DFT results

[vdW-DF-cx] Mo₂W₂Ta₃ in P1̄, (100) facet, film thickness 8.1 Å: work function = 4.17 eV
[DFT (PBEsol)] MgAg3Zn3 in P63/m, (0001) surface, 9.0 Å film: work function = 4.53 eV
[DFT (r2SCAN)] TaHf₄C₅ in R3̄m, (0001) facet, outermost layer half a layer of Ta, subsurface C: work function = 3.62 eV
[DFT-LDA] NiHf₂P in P2₁/m, (010) facet, film thickness 3.6 Å: work function = 3.61 eV
[DFT (r2SCAN)] LaPdAuGe2 in P4/nmm, (112) surface, ending in Pd over Ge: work function = 3.97 eV
[DFT (r2SCAN)] Nb6Zn7 in R-3m, (01-12) surface: work function = 4.22 eV
[HISS+SOC] SnCoY in Pnma, (100) facet, film thickness 14.4 Å (remark: doubtful: this k-mesh is coarse for a metal): work function = 4.38 eV
[DFT (r2SCAN)] Ga₆Ta₁₀C in P3̄1m, (101̄0) facet, outermost layer 2 Ga, subsurface 2 Ta: work function = 4.78 eV
[DFT (r2SCAN)] GaMg in I4₁/a, (100) facet: work function = 3.72 eV
[DFT (r2SCAN)] Zn₂KSb₂ in I4/mmm, (105) facet: work function = 3.90 eV
[DFT (r2SCAN)] Ag₃SiTe₄ in I4̄2m, (101) facet: work function = 5.26 eV
[DFT (r2SCAN)] Fe₃V₂Ge₂ in R3m, (101̄1) facet, outermost layer half a layer of Ge, subsurface V: work function = 4.10 eV
[r²SCAN+rVV10] MoB4 in R-3m, (01-12) surface: work function = 4.75 eV
[DFT (r2SCAN)] GdRu2Al10 in Cmcm, (001) surface, ending in Al over Al and Ru2Al2: work function = 4.41 eV
[hybrid DFT (HSE06)] ZrPtPdIn in F-43m, (110) surface, 9.3 Å film: work function = 3.99 eV
[DFT (r2SCAN)] Hf₃Sc₂N₄ in P3̄m1, (0001) facet, outermost layer Hf, subsurface N: work function = 4.73 eV
[DFT (r2SCAN)] Ga₃Ta₅, (100) slab, ~10 Å thick, outermost Ga replaced by Al: work function = 4.30 eV
[DFT (r2SCAN)] C15 Laves phase Pd₂Ba, (100) facet, outermost layer Ba, subsurface 2 Pd: work function = 2.11 eV
[DFT (r2SCAN)] ZrAl3-type Pd₃Mn, (112) facet: work function = 4.60 eV
[hybrid DFT (HSE06)] Ru₃Ti₅ in P4/mmm, (110) facet, film thickness 8.6 Å: work function = 4.40 eV
[hybrid DFT (HSE06)] ZnBa₂ in I4/mmm, (110) facet, film thickness 8.6 Å: work function = 2.53 eV
[DFT (r2SCAN)] PdZr₂Sb₃ in P4̄m2, (101) facet, outermost layer half a layer of Sb, subsurface Sb and Pd: work function = 4.57 eV
[DFT (r2SCAN)] Fe₇Ta₆ μ phase, (0001) facet, outermost layer 3 Fe, subsurface Ta: work function = 4.87 eV
[DFT (r2SCAN)] SnZrTe in P4/nmm, (001) facet, outermost layer Te, subsurface Zr: work function = 4.71 eV